{"compound": "Al2Cu4NiTi", "space_group": "Pmmm", "system": "neutral Ni-on-Al antisite defect (Ni_{Al}) (next to 2 Al, 8 Cu and 2 Ti), 32-atom cell", "method": "HSE06", "D(E) averaged from about 0.4 eV below to about 0.4 eV above E_F [states/eV per atom]": 0.405}
{"compound": "Pd4In3", "space_group": "R-3", "system": "Al substituting for In, 1 in 12", "method": "r2SCAN", "D(E) averaged from about 0.4 eV below to about 0.4 eV above E_F [states/eV per atom]": 0.349}
{"compound": "HfTa4C5", "space_group": "I4/m", "system": "F substituting for C (next to 2 Hf and 4 Ta), 1 in 15", "method": "MS1", "D(E) averaged from about 0.4 eV below to about 0.4 eV above E_F [states/eV per atom]": 0.321}
{"compound": "ReMo3S4Se4", "space_group": "Pmm2", "method": "SCAN", "D(E) averaged from about 0.4 eV below to about 0.4 eV above E_F [states/eV per atom]": 0.217}
{"compound": "Ni12PdFe3", "space_group": "P4/mmm", "system": "+1.5% shear strain between [001] and [110]", "method": "r2SCAN", "D(E) averaged from about 0.4 eV below to about 0.4 eV above E_F [states/eV per atom]": 0.739, "spin polarisation in the vicinity of the Fermi level [%]": -61.52, "largest on-site spin moment [μB]": 3.133}
{"compound": "6R-tantalum disulfide", "system": "Mn on the Ta site (Mn_{Ta}) (site 1 of 2), 1 in 8", "method": "r2SCAN", "D(E) averaged from about 0.4 eV below to about 0.4 eV above E_F [states/eV per atom]": 0.455, "largest on-site spin moment [μB]": 3.780}
{"compound": "Nb4MnRu", "space_group": "Amm2", "method": "AM05", "D(E) averaged from about 0.4 eV below to about 0.4 eV above E_F [states/eV per atom]": 0.760}
{"compound": "ζ-Ti4N3", "method": "rev-vdW-DF2", "remark": "doubtful: the average over energy may be far from the value at the Fermi level itself, and can even change the other way", "D(E) averaged from about 0.4 eV below to about 0.4 eV above E_F [states/eV per atom]": 0.489}
{"compound": "NiRh4", "space_group": "I4/mmm", "method": "r2SCAN", "D(E) averaged from about 0.4 eV below to about 0.4 eV above E_F [states/eV per atom]": 1.439}
{"compound": "Mo2TaB2", "space_group": "P4/mbm", "method": "PBEsol", "D(E) averaged from about 0.4 eV below to about 0.4 eV above E_F [states/eV per atom]": 0.458}
{"compound": "Cu2AuHg5", "space_group": "I4/mmm", "method": "HSE06", "D(E) averaged from about 0.4 eV below to about 0.4 eV above E_F [states/eV per atom]": 0.271, "ω_max(Γ) of the simulation cell [cm⁻¹]": 139.6}
{"compound": "ThSiSe", "space_group": "I4/mmm", "method": "rMS-RPBEl", "D(E) averaged from about 0.4 eV below to about 0.4 eV above E_F [states/eV per atom]": 0.193}
{"compound": "CrRhNi6", "space_group": "P4/mmm", "method": "PBEsol", "D(E) averaged from about 0.4 eV below to about 0.4 eV above E_F [states/eV per atom]": 1.687, "largest on-site spin moment [μB]": 1.616}
{"compound": "Ta2ZrHfGe2", "space_group": "I4mm", "method": "r2SCAN", "D(E) averaged from about 0.4 eV below to about 0.4 eV above E_F [states/eV per atom]": 0.439}
{"compound": "AgIr2Ca2", "space_group": "Immm", "method": "r2SCAN", "D(E) averaged from about 0.4 eV below to about 0.4 eV above E_F [states/eV per atom]": 0.489, "ω_max(Γ) of the simulation cell [cm⁻¹]": 235.4}
{"compound": "Mo2V4TiHfN4", "space_group": "Pmn2_1", "system": "2 + 2 superlattice", "method": "SG4", "D(E) averaged from about 0.4 eV below to about 0.4 eV above E_F [states/eV per atom]": 0.655}
{"compound": "Cu4ZnAl", "space_group": "C2/m", "method": "PBEsol", "remark": "doubtful", "D(E) averaged from about 0.4 eV below to about 0.4 eV above E_F [states/eV per atom]": 0.265}
{"compound": "TaMo3Si2Ge6", "space_group": "Pm", "system": "neutral Ta-on-Mo antisite (next to 5 Ge and 4 Si), 24-atom cell", "method": "HISS", "D(E) averaged from about 0.4 eV below to about 0.4 eV above E_F [states/eV per atom]": 0.203}
{"compound": "Pt2ZrSe4Te2", "space_group": "P3m1", "system": "Sc on the Zr site (Sc_{Zr}), 1 in 4", "method": "rVV10", "D(E) averaged from about 0.4 eV below to about 0.4 eV above E_F [states/eV per atom]": 0.239}
{"compound": "IrTi3", "space_group": "Fm-3m", "system": "neutral Ti vacancy (V_{Ti}) (next to 8 Ti), 32-atom cell", "method": "r2SCAN", "D(E) averaged from about 0.4 eV below to about 0.4 eV above E_F [states/eV per atom]": 1.389}
{"compound": "Mo20B11C", "space_group": "C222", "method": "PBEsol", "D(E) averaged from about 0.4 eV below to about 0.4 eV above E_F [states/eV per atom]": 0.528}
{"compound": "La5CSe4", "space_group": "I4", "system": "Te on the Se site (Te_{Se}), 1 in 12", "method": "rev-vdW-DF2", "D(E) averaged from about 0.4 eV below to about 0.4 eV above E_F [states/eV per atom]": 0.438}
{"compound": "Lu8AsP3Sb4", "space_group": "I4/mmm", "system": "on the lattice of Sc8AsP3Sb4", "method": "PBEsol+SOC", "D(E) averaged from about 0.4 eV below to about 0.4 eV above E_F [states/eV per atom]": 0.141}
{"compound": "InAgCu", "space_group": "Cc", "method": "PBEsol", "D(E) averaged from about 0.4 eV below to about 0.4 eV above E_F [states/eV per atom]": 0.226, "ω_max(Γ) of the simulation cell [cm⁻¹]": 224.1}